Computed values

When Hg2 S5 Se1 Zn4 in #160 is calculated with LDA, the conventional cell volume (hexagonal axes, 36 atoms) is 759.5 Å³.
We ran r²SCAN on As1 Se1 in #225 and found that its cell volume is 171.1 Å³, its number of formula units Z is 4 and its volume per atom is 21.39 Å³.
When Ge2S3 in Pnma is calculated with r2SCAN+rVV10, the unit-cell volume is 412.5 Å³ and the number of atoms in the cell is 20.
We ran MACE-MPA-0 (machine-learned potential) on Bi2 Mo1 O6 in #64 and found that its unit cell volume is 507.9 Å³ and its number of atoms in the cell is 36.
We ran GGA-PBEsol on Cu1 H6 Pb1 in #166 and found that its cell volume V (hexagonal axes) is 205.8 Å³ and its number of atoms in the cell is 24.
We ran r²SCAN on Al1 Hf1 Mn2 in #225 and found that its volume of the conventional unit cell is 248.3 Å³, its number of formula units Z is 4 and its volume per atom is 15.52 Å³.
We ran HSE on Ga1 Hf3 Rh6 Zn2 in #71 and found that its volume of the unit cell (Z = 2) is 363.8 Å³.
When Hf3 N4 Ti1 in #221 is calculated with r²SCAN, the volume of the conventional unit cell is 89.25 Å³ and the number of formula units Z is 1.
When PbLaZnNbO6 in R3 is calculated with r²SCAN, the cell volume V (hexagonal axes) is 392.5 Å³ and the number of formula units Z is 3.
When Mg1 Na1 O2 Rb1 in #15 is calculated with GGA-PBEsol, the volume of the unit cell is 316.8 Å³ and the number of atoms in the cell is 20.
When TiS2 in Pbcn is calculated with GFN1-xTB (tight binding), the unit cell volume (Z = 4) is 211.5 Å³ and the volume per atom is 17.62 Å³.
We ran r2SCAN+rVV10 on F16 Li4 O7 Re4 Se1 in #1 and found that its unit cell volume (64 atoms) is 812.2 Å³.
When In4 Se3 in #58 is calculated with HSEsol, the volume of the unit cell is 762.7 Å³, the number of formula units Z is 4 and the volume per atom is 27.24 Å³.
When rock-salt SrS in Fm-3m is calculated with PET-MAD-S 1.6+D3(BJ) (machine-learned potential), the conventional cell volume (Z = 4) is 217.7 Å³ and the volume per atom is 27.22 Å³.
We ran r2SCAN+D3(BJ) on C36H30S6 in #2 and found that its volume of the conventional unit cell (Z = 1) is 755.4 Å³.
When Li1 N7 P4 in #31 is calculated with r²SCAN, the cell volume is 273.8 Å³, the number of formula units Z is 2 and the volume per atom is 11.41 Å³.
When Al3 Cu1 O6 in #10 is calculated with r²SCAN, the unit cell volume is 118.3 Å³ and the number of atoms in the cell is 10.
We ran PET-MAD-S 1.6 (machine-learned potential) on Au1 Li1 Sc1 Tl1 in #216 and found that its unit cell volume (Z = 4) is 299.1 Å³.
When CdGa4P4Se in Cm is calculated with SevenNet-0 (machine-learned potential), the unit cell volume is 444.2 Å³ and the number of atoms in the cell is 20.
We ran r2SCAN+U on Al4 O9 V2 in #165 and found that its unit cell volume is 272.4 Å³ and its number of formula units Z is 2.
We ran r2SCAN+rVV10 on Ge1 Sn3 Te4 in #8 and found that its cell volume is 492.5 Å³ and its number of formula units Z is 2.
When As1 Ga1 In1 N1 in #156 is calculated with PET-OMAD-S+D3(BJ) (machine-learned potential), the unit cell volume is 220.9 Å³ and the number of formula units Z is 3.
When α-NaS in #189 is calculated with GGA-PBE, the unit-cell volume is 274.3 Å³ and the number of atoms in the cell is 12.
When Ga1 Se1 in #8 is calculated with LDA, the conventional cell volume (8 atoms) is 189.6 Å³ and the volume per atom is 23.70 Å³.